Calculated properties

Compound, Space group, Theory, Result
Lu₂Ta₅V₃Fe₂₀, I4̄m2, r²SCAN, conventional cell volume 820.2 Å³; number of atoms in the cell 60
LiPdH, P4/mmm, r²SCAN, conventional cell volume 29.91 Å³; number of atoms in the cell 3; volume per atom 9.970 Å³
HgBeS2, Pna21, r²SCAN, conventional cell volume (16 atoms) 308.2 Å³
sarcopside-type Ni₃P₂O₈, -, GGA-PBEsol, conventional cell volume 270.7 Å³; number of atoms in the cell 26
Lu₂YO₃F₃, P3̄m1, r²SCAN, conventional cell volume 227.2 Å³; number of atoms in the cell 18; volume per atom 12.62 Å³
strontium aluminum niobate, Fm3̄m, revPBE, conventional cell volume (40 atoms) 493.2 Å³
Cu2SiS3, Cmc21, HSE, conventional cell volume 428.6 Å³; number of formula units Z 4
NaAgH2S2, Pm, r²SCAN, conventional cell volume (6 atoms) 106.6 Å³; volume per atom 17.76 Å³
ZrGa8C7, R-3m, HSE, "conventional cell volume (hexagonal axes, Z = 3) 591.8 Å³"
hexagonal WC, P-6m2, GGA-PBE, conventional cell volume (2 atoms) 21.02 Å³; volume per atom 10.51 Å³
Y₃Co₇B₂, P6₃/mmc, GGA-PBE, conventional cell volume 313.9 Å³; number of formula units Z 2
LiNaPb₂Br₅Cl, P1, PET-OMat-S+D3(BJ) (machine-learned potential), conventional cell volume 298.0 Å³; number of formula units Z 1; volume per atom 29.80 Å³
RbKSn₂Bi₂, P3m1, r2SCAN+rVV10, conventional cell volume 233.4 Å³; number of atoms in the cell 6
delafossite silver indium oxide, R3̄m, r2SCAN+rVV10, "conventional cell volume (hexagonal axes, 12 atoms) 174.8 Å³; volume per atom 14.57 Å³"
HfCo2P2, P-3m1, r²SCAN, conventional cell volume 68.20 Å³; number of atoms in the cell 5
Ba4Mg3ZnAl2, Cm, GGA-PBEsol, conventional cell volume 643.6 Å³; number of formula units Z 2